DFT results

wurtzite-stannite copper cadmium germanium sulfide, v_Ge, in the growth environment that most promotes this defect | r²SCAN with HSE06 band edges | E_f(q = +2, E_F = E_VBM) 2.78 eV | E_f(q = +1, E_F = E_VBM) 3.01 eV | E_f(q = -1, E_F = E_VBM) 3.93 eV | E_f(q = -2, E_F = E_VBM) 5.17 eV | E_f(q = -3, E_F = E_VBM) 6.97 eV | E_f(q = -4, E_F = E_VBM) 9.13 eV
monoclinic Ca6Sb2AsP in P21/c, v_P, in the growth environment that most promotes this defect | r²SCAN+rVV10 with HSE06 band edges (remark: further charges may be stable) | E_f(q = +3, E_F = E_VBM) -0.03 eV | E_f(q = +2, E_F = E_VBM) -0.03 eV | E_f(q = +1, E_F = E_VBM) 0.75 eV
orthorhombic Ca5Sn2As6 in Pbam, Li_Ca, 4g (0.12, 0.24, 0), in the defect's most favourable growth limit | r²SCAN+rVV10 with HSE06 band edges | E_f(q = 0, E_F = E_VBM) 0.61 eV | E_f(q = -1, E_F = E_VBM) 0.63 eV
AgZnInSe3 in Cm, Mg on In's site, in the growth that favours it most | r²SCAN+rVV10 with HSE06 band edges (remark: further charges may be stable) | E_f(q = -1, E_F = E_VBM) 0.75 eV
monoclinic Cu2HgIn2S5 in Cm, v_In, 2a position (0.79, 0, 0.81), optimal growth conditions for forming this defect | r²SCAN with HSE06 band edges (remark: further charges may be stable) | E_f(q = -1, E_F = E_VBM) 2.42 eV | E_f(q = -2, E_F = E_VBM) 2.58 eV | E_f(q = -3, E_F = E_VBM) 3.08 eV
monoclinic SbSe2 in C2/m, Br_Se, Wyckoff position 4i (0.35, 0, 0.4), at the chemical potential limit that most favours the defect | r²SCAN+rVV10 with HSE06 band edges (remark: further charges may be stable) | E_f(q = +1, E_F = E_VBM) 0.27 eV | E_f(q = -1, E_F = E_VBM) 2.56 eV
monoclinic PZT 80/20 in Cm, Zr_Ti, in the growth environment that most promotes this defect | r²SCAN with HSE06 band edges (remark: further charges may be stable) | E_f(q = 0, E_F = E_VBM) 0.01 eV
orthorhombic C14H10N6S4Zn in P21212, P_N, 4c site (0.05, 0.88, 0.98), in equilibrium with the host's decomposition products | r²SCAN+rVV10 with HSE06 band edges | E_f(q = +2, E_F = E_VBM) 2.19 eV | E_f(q = +1, E_F = E_VBM) 2.20 eV | E_f(q = 0, E_F = E_VBM) 3.49 eV
monoclinic Ba3As2P4O16 in C2/c, K_Ba, 8f site at (0.21, 0.07, 0.77), most favorable growth conditions for the defect | r²SCAN with HSE06 band edges (remark: further charges may be stable) | E_f(q = 0, E_F = E_VBM) 1.09 eV | E_f(q = -1, E_F = E_VBM) 2.67 eV
2H-CuScO2 in P63/mmc, Sm on Cu's site, in the growth that favours it most | r²SCAN with HSE06 band edges | E_f(q = 0, E_F = E_VBM) 5.26 eV
rock-salt strontium monoxide in Fm-3m, F_O, in the growth environment that most promotes this defect | r²SCAN with HSE06 band edges (remark: further charges may be stable) | E_f(q = +1, E_F = E_VBM) -3.57 eV | E_f(q = 0, E_F = E_VBM) 1.21 eV
monoclinic Cu2Ga2TeS3 in C2, N_Te, in the growth environment that most promotes this defect | r²SCAN with HSE06 band edges | E_f(q = 0, E_F = E_VBM) 2.58 eV | E_f(q = -1, E_F = E_VBM) 2.64 eV
trigonal LiCaYBr6 in P-31c, Y_Ca, in the growth environment that most promotes this defect | r²SCAN+rVV10 with HSE06 band edges (remark: further charges may be stable) | E_f(q = +1, E_F = E_VBM) -3.58 eV | E_f(q = -1, E_F = E_VBM) 5.87 eV
monoclinic dibismuth tetroxide in C2/c, v_O, Wyckoff position 8f (0.09, 0.08, 0.98), chemical potentials set by the host's decomposition products | r²SCAN with HSE06 band edges (remark: further charges may be stable) | E_f(q = +2, E_F = E_VBM) -1.71 eV | E_f(q = +1, E_F = E_VBM) -0.32 eV | E_f(q = 0, E_F = E_VBM) 1.04 eV | E_f(q = -1, E_F = E_VBM) 3.31 eV | E_f(q = -2, E_F = E_VBM) 5.21 eV
zinc-blende GeSi, Al_Si, in the growth environment that most promotes this defect | r²SCAN with HSE06 band edges | E_f(q = 0, E_F = E_VBM) 0.70 eV | E_f(q = -1, E_F = E_VBM) 0.74 eV
K2AgAs3Se6 in P21/c, F on Se's site, site 4e at 0.09 0.22 0.06, in the growth that favours it most | r²SCAN+rVV10 with HSE06 band edges | E_f(q = +1, E_F = E_VBM) 0.41 eV | E_f(q = 0, E_F = E_VBM) 1.80 eV | E_f(q = -1, E_F = E_VBM) 2.71 eV
macedonite (lead(II) titanate), Ru_i, in the growth environment that most promotes this defect | r²SCAN with HSE06 band edges (remark: further charges may be stable) | E_f(q = +4, E_F = E_VBM) -1.43 eV | E_f(q = +3, E_F = E_VBM) -0.71 eV | E_f(q = +2, E_F = E_VBM) 0.21 eV | E_f(q = +1, E_F = E_VBM) 1.49 eV | E_f(q = 0, E_F = E_VBM) 3.04 eV
AgCuHgGeS4 in I-4, V on Cu's site, in the growth that favours it most | r²SCAN with HSE06 band edges (remark: further charges may be stable) | E_f(q = +2, E_F = E_VBM) -0.03 eV | E_f(q = +1, E_F = E_VBM) 0.81 eV
tetragonal DyPS4 in I41/acd, Ca_Dy, 8a position (0, 0.25, 0.38), optimal growth conditions for forming this defect | r²SCAN with HSE06 band edges (remark: further charges may be stable) | E_f(q = +1, E_F = E_VBM) 0.88 eV | E_f(q = 0, E_F = E_VBM) 0.86 eV | E_f(q = -1, E_F = E_VBM) 1.47 eV
monoclinic InSb2S4Cl in C2/m, N_S, Wyckoff position 4i (0.4, 0, 0.98), at the chemical potential limit that most favours the defect | r²SCAN+rVV10 with HSE06 band edges | E_f(q = -1, E_F = E_VBM) 3.21 eV
chalcopyrite-ordered Ga2SbAs, As_Ga, in the growth environment that most promotes this defect | r²SCAN+rVV10 with HSE06 band edges | E_f(q = +2, E_F = E_VBM) 1.47 eV | E_f(q = +1, E_F = E_VBM) 1.58 eV | E_f(q = 0, E_F = E_VBM) 2.05 eV | E_f(q = -1, E_F = E_VBM) 3.43 eV | E_f(q = -2, E_F = E_VBM) 4.71 eV
cubic Ga7AlAs8 in F-43m, v_Ga, 4a position (0, 0, 0), optimal growth conditions for forming this defect | r²SCAN with HSE06 band edges | E_f(q = -2, E_F = E_VBM) 3.94 eV | E_f(q = -3, E_F = E_VBM) 4.71 eV
tetragonal BaSr2GaO4F in I4/mcm, v_Ba, in the growth environment that most promotes this defect | r²SCAN with HSE06 band edges | E_f(q = +2, E_F = E_VBM) 4.01 eV | E_f(q = +1, E_F = E_VBM) 4.63 eV | E_f(q = 0, E_F = E_VBM) 3.79 eV | E_f(q = -1, E_F = E_VBM) 4.38 eV | E_f(q = -2, E_F = E_VBM) 5.81 eV
orthorhombic BaTeS3 in Pnma, v_Te, in the growth environment that most promotes this defect | r²SCAN+rVV10 with HSE06 band edges | E_f(q = -4, E_F = E_VBM) 8.85 eV